{"compound": "Y2UPuP4", "space_group": "P2/m", "method": "DFT (r2SCAN)", "energy above hull [meV/atom]": 1, "cohesive energy [eV/atom]": 5.47, "states at Fermi level [per eV per atom]": 0.55, "unenhanced Sommerfeld coefficient [mJ/(mol K²)]": 10.40, "density [g/cm³]": 7.01, "formation energy with spin-orbit coupling [eV/atom]": -1.666}
{"compound": "cubic Co4RhIr", "space_group": "F-43m, cubic", "method": "DFT (r2SCAN)", "energy above hull [meV/atom]": 1, "cohesive energy [eV/atom]": 5.26, "states at Fermi level [per eV per atom]": 0.61, "unenhanced Sommerfeld coefficient [mJ/(mol K²)]": 8.64, "density [g/cm³]": 12.22, "formation energy with spin-orbit coupling [eV/atom]": -0.010}
{"compound": "Zr3Ni3Sb4", "space_group": "I-43d", "method": "DFT (r2SCAN)", "vibrational entropy (50 K) [J/(mol K)]": 30, "vibrational entropy (100 K) [J/(mol K)]": 113, "vibrational entropy (200 K) [J/(mol K)]": 250, "vibrational entropy (298 K) [J/(mol K)]": 342, "vibrational entropy (600 K) [J/(mol K)]": 511, "vibrational entropy (1000 K) [J/(mol K)]": 637}
{"compound": "trigonal LaHfNi2Si2", "space_group": "P-3m1, trigonal", "method": "DFT (r2SCAN)", "energy above hull [meV/atom]": 4, "cohesive energy [eV/atom]": 5.65, "states at Fermi level [per eV per atom]": 0.52, "unenhanced Sommerfeld coefficient [mJ/(mol K²)]": 7.32, "density [g/cm³]": 7.73, "formation energy with spin-orbit coupling [eV/atom]": -0.833}
{"compound": "orthorhombic Ta7Nb5", "space_group": "Cmmm, orthorhombic", "method": "DFT (r2SCAN)", "energy above hull [meV/atom]": 5, "cohesive energy [eV/atom]": 7.32, "states at Fermi level [per eV per atom]": 1.33, "unenhanced Sommerfeld coefficient [mJ/(mol K²)]": 37.7, "density [g/cm³]": 13.29, "formation energy with spin-orbit coupling [eV/atom]": -0.005}
{"compound": "monoclinic Ti6Ni5Pd", "space_group": "C2/m, monoclinic", "method": "DFT (r2SCAN)", "energy above hull [meV/atom]": 50, "cohesive energy [eV/atom]": 5.00, "states at Fermi level [per eV per atom]": 0.71, "unenhanced Sommerfeld coefficient [mJ/(mol K²)]": 20.2, "density [g/cm³]": 6.92}
{"compound": "monoclinic Sc8Fe2Rh", "space_group": "C2/m, monoclinic", "method": "DFT (r2SCAN)", "energy above hull [meV/atom]": 154, "cohesive energy [eV/atom]": 4.37, "states at Fermi level [per eV per atom]": 0.74, "unenhanced Sommerfeld coefficient [mJ/(mol K²)]": 19.2, "density [g/cm³]": 4.22}
{"compound": "orthorhombic TiSi3O8", "space_group": "Pmmm, orthorhombic", "method": "DFT (PBEsol)", "lowest optical phonon at the zone centre (negative if imaginary) [cm⁻¹]": 139.1, "mean linear thermal expansion coefficient at 300 K [10⁻⁶/K]": 4.796, "mean Grüneisen parameter at 300 K": 1.243, "heat capacity at constant pressure at 300 K [J/(mol K)]": 187.7, "entropy at 298.15 K [J/(mol K)]": 128.9}
{"compound": "Ta18.8La13.6O67.5 glass", "method": "r2SCAN+rVV10", "remark": "a learned potential made the glass", "vibrational entropy at 300 K [k_B per atom]": 2.69, "zero-point energy [meV/atom]": 64.6}
{"compound": "orthorhombic Ag3Au5", "space_group": "Pmm2, orthorhombic", "method": "DFT (r2SCAN)", "energy above hull [meV/atom]": 9, "cohesive energy [eV/atom]": 3.27, "states at Fermi level [per eV per atom]": 0.28, "unenhanced Sommerfeld coefficient [mJ/(mol K²)]": 5.36, "density [g/cm³]": 15.6, "formation energy with spin-orbit coupling [eV/atom]": -0.057}
{"compound": "TiNb3In2C2", "space_group": "P3m1", "method": "DFT (r2SCAN)", "energy above hull [meV/atom]": 0.0, "cohesive energy [eV/atom]": 6.10, "states at Fermi level [per eV per atom]": 0.32, "unenhanced Sommerfeld coefficient [mJ/(mol K²)]": 6.00, "density [g/cm³]": 7.73}
{"compound": "tetragonal ScPt2Au", "space_group": "P4/mmm, tetragonal", "method": "DFT (r2SCAN)", "energy above hull [meV/atom]": 6, "cohesive energy [eV/atom]": 5.69, "states at Fermi level [per eV per atom]": 0.08, "unenhanced Sommerfeld coefficient [mJ/(mol K²)]": 0.72, "density [g/cm³]": 16.09, "formation energy with spin-orbit coupling [eV/atom]": -0.971}
{"compound": "rhombohedral CrB2", "space_group": "R-3m, rhombohedral", "system": "(10-10) in-plane biaxial strain of -2.4%", "method": "PBEsol+DMFT", "electronic heat capacity coefficient γ [mJ/(mol K²)]": 3.378, "measured": "unstrained CrB2 (P6/mmm): Sommerfeld coefficient 13.59 mJ/(mol K²)"}
{"compound": "orthorhombic MgRuAl", "space_group": "Pmmm, orthorhombic", "method": "PBEsol+DMFT", "electronic heat capacity coefficient γ [mJ/(mol K²)]": 8.814}
{"compound": "orthorhombic Ba2PaO4", "space_group": "Pbam, orthorhombic", "method": "DFT (r2SCAN)", "vibrational entropy (50 K) [J/(mol K)]": 21.7, "vibrational entropy (100 K) [J/(mol K)]": 65.8, "vibrational entropy (200 K) [J/(mol K)]": 144.2, "vibrational entropy (298 K) [J/(mol K)]": 203.0, "vibrational entropy (600 K) [J/(mol K)]": 317.1, "vibrational entropy (1000 K) [J/(mol K)]": 404.6}
{"compound": "rhombohedral Fe6C3N2", "space_group": "R-3m, rhombohedral", "system": "at a pressure of 6 GPa", "method": "PBEsol+DMFT", "electronic heat capacity coefficient γ [mJ/(mol K²)]": 32.95}
{"compound": "hexagonal WRuB4", "space_group": "P-6m2, hexagonal", "method": "DFT (r2SCAN)", "energy above hull [meV/atom]": 44, "cohesive energy [eV/atom]": 6.82, "states at Fermi level [per eV per atom]": 0.33, "unenhanced Sommerfeld coefficient [mJ/(mol K²)]": 4.62, "density [g/cm³]": 9.89, "formation energy with spin-orbit coupling [eV/atom]": -0.306}
{"compound": "trigonal Rb2PtC2", "space_group": "P-3m1, trigonal", "method": "DFT (r2SCAN)", "isochoric heat capacity (50 K) [J/(mol K)]": 52.5, "isochoric heat capacity (100 K) [J/(mol K)]": 74.0, "isochoric heat capacity (200 K) [J/(mol K)]": 94.0, "isochoric heat capacity (298 K) [J/(mol K)]": 103.5, "isochoric heat capacity (600 K) [J/(mol K)]": 114.5, "isochoric heat capacity (1000 K) [J/(mol K)]": 119.5}
{"compound": "trigonal MgSiN2", "space_group": "P3m1, trigonal", "method": "PET-OMAD-S (machine-learned potential)", "entropy at 298.15 K [J/(mol K)]": 48.00}
{"compound": "CrFe2Rh", "space_group": "I-4m2", "method": "DFT (r2SCAN)", "energy above hull [meV/atom]": 110, "cohesive energy [eV/atom]": 4.60, "states at Fermi level [per eV per atom]": 0.60, "unenhanced Sommerfeld coefficient [mJ/(mol K²)]": 5.64, "density [g/cm³]": 8.53}
{"compound": "L21 TaCo2Al", "system": "(001) in-plane biaxial strain of +0.5%", "method": "PBEsol+DMFT", "electronic heat capacity coefficient γ [mJ/(mol K²)]": 19.980}
{"compound": "trigonal Nb6CN2", "space_group": "P-31m, trigonal", "method": "PBEsol+DMFT", "electronic heat capacity coefficient γ [mJ/(mol K²)]": 8.640}
{"compound": "trigonal Y2MgRh3", "space_group": "P-3m1, trigonal", "method": "DFT (r2SCAN)", "energy above hull [meV/atom]": 0.0, "cohesive energy [eV/atom]": 5.15, "states at Fermi level [per eV per atom]": 0.30, "unenhanced Sommerfeld coefficient [mJ/(mol K²)]": 4.32, "density [g/cm³]": 7.74}
{"compound": "tetragonal TiV3Fe4", "space_group": "P4/mmm, tetragonal", "method": "DFT (r2SCAN)", "energy above hull [meV/atom]": 43, "cohesive energy [eV/atom]": 4.77, "states at Fermi level [per eV per atom]": 0.73, "unenhanced Sommerfeld coefficient [mJ/(mol K²)]": 13.84, "density [g/cm³]": 6.82}